Computed values

- KAuTe2 (space group Pmmm, no. 47): HSEsol cell volume (Z = 1) 144.2 Å³
- Ba2Ag6In (space group P-3m1, no. 164): OFR2 cell volume (9 atoms) 216.4 Å³
- La4RhAu2In (space group R-3m, no. 166): DFT-r2SCAN cell volume (hexagonal axes, Z = 3) 640.2 Å³, volume per atom 26.67 Å³
- Nb4Ir4Ga2BiSb (space group I-4, no. 82): MACE-MPA-0 (machine-learned potential) cell volume 476.4 Å³, number of formula units Z 2
- Ag3AsSe4 (space group P-43m): BLYP cell volume 232.2 Å³, number of atoms in the cell 8
- Cs2HgO2 (space group I4/mmm, no. 139): DFT-PBEsol cell volume 274.7 Å³, number of atoms in the cell 10
- Ca2ZnN2 (space group I4/mmm): PET-OMAD-S (machine-learned potential) cell volume (10 atoms) 156.2 Å³
- Fr2Pd3Te4 (space group Fmmm, no. 69): DFT-PBEsol cell volume (36 atoms) 1200 Å³, volume per atom 33.33 Å³
- In2Al3As3Bi2 (space group Imm2, no. 44): DFT-r2SCAN cell volume 569.8 Å³, number of formula units Z 2
- TaRh2 (space group C2/m): DFT-PBEsol cell volume (6 atoms) 88.76 Å³
- YTiN (space group Cmm2, no. 35): DFT-r2SCAN cell volume 2344 Å³, number of formula units Z 48
- HgIn4As4S (space group R3m): DFT-HSE06 cell volume (hexagonal axes) 841.8 Å³, number of atoms in the cell 30